According to r²SCAN, Fe45Co28Ta12B15 amorphous alloy (at.%) (remark: a learned potential made the glass) has a S_vib(300 K) of 3.31 k_B per atom and a zero-point energy per atom of 44.1 meV/atom.

At the r²SCAN level, Co60Ni12B28 amorphous alloy (at.%) (remark: a learned potential made the glass) shows a S_vib(300 K) of 2.81 k_B per atom and a zero-point energy per atom of 53.3 meV/atom.

According to r²SCAN, W60Zr26Ta14 amorphous alloy (at.%) (remark: a learned potential made the glass) has a S_vib(300 K) of 4.65 k_B per atom and a zero-point energy per atom of 25.0 meV/atom.

At the r²SCAN+rVV10 level, a-Ge31Te6Se63 (at.%) (remark: a learned potential made the glass) shows a S_vib(300 K) of 4.83 k_B per atom and a zero-point energy per atom of 28.1 meV/atom.

At the r²SCAN level, Co75Ti5B20 amorphous alloy (at.%) (remark: a learned potential made the glass) shows a S_vib(300 K) of 3.05 k_B per atom and a zero-point energy per atom of 48.3 meV/atom.

At the r²SCAN+rVV10 level, amorphous B37Si37Al26 oxide (remark: a learned potential made the glass) shows a S_vib(300 K) of 1.68 k_B per atom and a zero-point energy per atom of 110 meV/atom.

At the r²SCAN+rVV10 level, a-Si0.75Al0.25O0.73N0.76 (remark: a learned potential made the glass) shows a S_vib(300 K) of 1.40 k_B per atom and a zero-point energy per atom of 105 meV/atom.

At the r²SCAN+rVV10 level, a-In16Ge19As5Se60 (at.%) (remark: a learned potential made the glass) shows a S_vib(300 K) of 4.94 k_B per atom and a zero-point energy per atom of 25.9 meV/atom.

At the r²SCAN+rVV10 level, a-B0.63Al0.37O1.02N0.32 (remark: a learned potential made the glass) shows a S_vib(300 K) of 1.40 k_B per atom and a zero-point energy per atom of 119 meV/atom.

According to r²SCAN+rVV10, a-(In2O3)0.495(Ga2O3)0.339(HfO2)0.165 (remark: a learned potential made the glass) has a S_vib(300 K) of 2.55 k_B per atom and a zero-point energy per atom of 64.6 meV/atom.

According to r²SCAN+rVV10, a-Ge30As25Se45 (at.%) (remark: a learned potential made the glass) has a S_vib(300 K) of 4.68 k_B per atom and a zero-point energy per atom of 28.2 meV/atom.

At the r²SCAN+rVV10 level, a-(SiO2)0.75(Y2O3)0.25 (remark: a learned potential made the glass) shows a S_vib(300 K) of 2.02 k_B per atom and a zero-point energy per atom of 88.1 meV/atom.

According to r²SCAN, a-Mo50Si50 (remark: a learned potential made the glass) has a S_vib(300 K) of 3.10 k_B per atom and a zero-point energy per atom of 45.5 meV/atom.

At the r²SCAN+rVV10 level, a-(Al2O3)0.402(Y2O3)0.238(HfO2)0.361 (remark: a learned potential made the glass) shows a S_vib(300 K) of 2.09 k_B per atom and a zero-point energy per atom of 76.4 meV/atom.

At the r²SCAN+rVV10 level, a-Si0.81B0.19O0.76N0.76 (remark: a learned potential made the glass; the cells have voids) shows a S_vib(300 K) of 1.37 k_B per atom and a zero-point energy per atom of 113 meV/atom.

At the r²SCAN+rVV10 level, a-(SnO2)0.736(MgO)0.228(Ga2O3)0.036 (remark: a learned potential made the glass) shows a S_vib(300 K) of 2.29 k_B per atom and a zero-point energy per atom of 69.4 meV/atom.

According to r²SCAN+rVV10, a-Si0.72Al0.28O0.73N0.76 (remark: a learned potential made the glass) has a S_vib(300 K) of 1.40 k_B per atom and a zero-point energy per atom of 105 meV/atom.

At the r²SCAN+rVV10 level, a-Si9Te62Se29 (at.%) (remark: a learned potential made the glass) shows a S_vib(300 K) of 5.62 k_B per atom and a zero-point energy per atom of 22.9 meV/atom.

According to r²SCAN+rVV10, a-(La2O3)0.477(SiO2)0.344(Al2O3)0.086(ZrO2)0.094 (remark: a learned potential made the glass) has a S_vib(300 K) of 2.60 k_B per atom and a zero-point energy per atom of 68.1 meV/atom.

According to r²SCAN+rVV10, amorphous B74N26 at 2.911 g/cm³ (remark: a learned potential made the glass) has a S_vib(300 K) of 0.712 k_B per atom and a zero-point energy per atom of 137 meV/atom.

At the r²SCAN+rVV10 level, a-(ZnO)0.44(GeO2)0.304(WO3)0.209(Ga2O3)0.047 (remark: a learned potential made the glass) shows a S_vib(300 K) of 2.55 k_B per atom and a zero-point energy per atom of 70.9 meV/atom.

According to r²SCAN+rVV10, a-(Al2O3)0.852(ZrO2)0.148 (remark: a learned potential made the glass) has a S_vib(300 K) of 1.61 k_B per atom and a zero-point energy per atom of 89.3 meV/atom.

At the r²SCAN+rVV10 level, a-(SnO2)0.515(In2O3)0.17(ZnO)0.199(WO3)0.117 (remark: a learned potential made the glass) shows a S_vib(300 K) of 2.55 k_B per atom and a zero-point energy per atom of 66.1 meV/atom.

At the r²SCAN+rVV10 level, amorphous Ti88Hf12 oxide (remark: a learned potential made the glass) shows a S_vib(300 K) of 2.08 k_B per atom and a zero-point energy per atom of 74.1 meV/atom.